Simulation summary

- Nd2NiO4 in I4/mmm, #139: r²SCAN antiferromagnetic ordering temperature in the absence of 4f moments 278 K, MFA critical temperature neglecting the 4f magnetic moments 624 K, Weiss temperature neglecting the 4f magnetic moments -560 K, spin-wave bandwidth 187 meV, highest magnon speed 77 km/s